Compound & Symmetry & Case & Method & Result \\
\hline
Ni3VSb2(PO4)6 & R3 & - & r2SCAN+U & Ni 3d electron count per atom (filled states) 8.2; occupied Ni 3d band center relative to the valence band maximum -2.50 eV; V 3d electron count per atom (filled states) 2.9; occupied V 3d band center relative to the valence band maximum -4.89 eV; Sb 5s electron count per atom (filled states) 1.6; occupied Sb 5s band center relative to the valence band maximum -6.86 eV \\
Mn$_2$(AsO$_4$)(OH) & #58 & - & r2SCAN+U & T$_{CW}$ -86 K \\
FeCoB$_2$ & #31 & double counting: fixed, bands: r2scan, kelvin: 600 & r2SCAN+DMFT at 600 K with a fixed double counting & magnetic-ion contribution to the states at the poorer edge of the DMFT gap (0 if there is no gap or a wide band sets it) 0.00 % \\
CuCOBF4 & #160 & - & the Bethe-Salpeter equation for an X-ray absorption spectrum (on r2SCAN's bands) & Bethe–Salpeter O 1s photoabsorption cross section at the lowest-energy peak 7.52 Mb \\
FeCuZn & #107 & - & r²SCAN & bare Drude plasma energy 7.03 eV; lowest-energy plasmon 12.71 eV; plasmonic quality factor −ε$_1$/ε$_2$ at 633 nm 0.76; solar absorptance at zero transmittance 32 %; light transmittance τ$_v$ of a 10 nm layer 40 %; hyperbolic bandwidth 0.00 eV \\
Rh$_8$Sn & #139 & - & r²SCAN & Rh 4d electron count per atom (filled states) 8.2; band center ε_4d − E$_F$ of occupied Rh states -2.89 eV; Sn 5s electron count per atom (filled states) 1.3; band center ε_5s − E$_F$ of occupied Sn states -8.81 eV; Sn 5p electron count per atom (filled states) 2.6; band center ε_5p − E$_F$ of occupied Sn states -4.42 eV \\
chromium diarsenide (CrAs$_2$) & #205 & - & OFR2 & magnetization M 0.88 μB per atom \\
BaIr$_{12}$B$_6$ & #166 & - & r²SCAN & Ba 5p electron count per atom (filled states) 6.0; band center ε_5p − E$_F$ of occupied Ba states -12.73 eV; Ir 5d electron count per atom (filled states) 7.8; band center ε_5d − E$_F$ of occupied Ir states -3.80 eV; B 2p electron count per atom (filled states) 2.6; band center ε_2p − E$_F$ of occupied B states -5.37 eV \\